[r2SCAN+rVV10] BiPb₃Te₄ (Pm3̄m, cubic), Hᵢ: change in total cell magnetisation on addition of one hydrogen atom = 0.00 μ_B